First-principles data

1. Tl2BeF4 (Pnma), holes: HSE06+SOC (remark: The holes are so heavy that they may hop rather than move in bands, which the calculation assumes) highest power factor over relaxation time (300 K) 11 ×10¹⁰ W/(m K² s), highest power factor over relaxation time (600 K) 14 ×10¹⁰ W/(m K² s), highest power factor over relaxation time (900 K) 15 ×10¹⁰ W/(m K² s)